1. bilayer VO(OH)₂: r²SCAN+rVV10 energy per unit area required to separate the layers 0.903 J/m^2, interlayer sliding stiffness 174.3 GPa/nm, spacing between the closest atomic planes of the two layers 0.455 angstrom